DFT results

DFT (PBEsol) predicts that ZnFe4Hf (F-43m) has a cell volume of 300.4 Å³ and a number of formula units Z of 4.
hybrid DFT (HSE06) predicts that CdNa2SiSe4 (I-42m) has a cell volume V (16 atoms) of 385.7 Å³ and a volume per atom of 24.10 Å³.